crystal  symmetry  system  method  VBM depth below vacuum [eV]
BaBPO5  P3221  (21-30) surface, ending in O over half a plane of O, BaP (out of Ba2BP2O2), O (out of 3 O), O (out of BO2), O, half a plane of O, BaBP (out of Ba2BP2O2), BO2, O, 3 O, O, BO (out of BO2) and BaP, from the bulk band edges  DFT-HSE06  7.9
MoSSe  Pmma, #51  2D sheet, 1 monolayer  r²SCAN+D3(BJ)  5.8
Mg4P6N12Se  I-43m  (211) surface, ending in half a plane of N over N, from the bulk band edges  DFT-r2SCAN  6.6
Zn2MnTa2O8  C2/c, #15  (010) surface plane, outermost layer 2 O, subsurface Zn2MnO2 (out of Zn2MnTa2O2), 2 Ta (out of Zn2MnTa2O2) and 4 O, from the bulk band edges  DFT-HSE06  6.2
Ba2GeP2  P2_1/c, #14  (010) surface plane, outermost layer Ge, subsurface 2 P, from the bulk band edges  r²SCAN+rVV10  3.8
Sr3Mg2Cu2P4  P-3m1, #164  (10-11) surface plane, outermost layer Cu, subsurface P, Sr, Mg and P, from the bulk band edges  DFT-HSE06  3.4
GaAl3N4  Pmn2_1, #31  (110) surface plane, outermost layer GaN, subsurface AlN, from the bulk band edges  DFT-HSE06  6.7
Bi4Ta2O11  P-1, #2  (010) surface plane, outermost layer BiO, subsurface O, from the bulk band edges  DFT-HSE06  6.2
ZnBeSe2  Pmc2_1, #26  (010) surface plane, outermost layer ZnSe, subsurface Be, from the bulk band edges  DFT-r2SCAN  5.8
distrontium silicate (Sr2SiO4)  P2_1/m, #11  (100) surface plane, 10.4-Å-thick slab  HISS  7.1
NaAgF4  I4/mcm, #140  (112) surface plane, outermost layer F, subsurface 2 F, from the bulk band edges  DFT-r2SCAN  9.2
In2Nb3F9  C2/m, #12  (001) surface plane, outermost layer 2 In, subsurface 5 F, from the bulk band edges  DFT-r2SCAN  4.2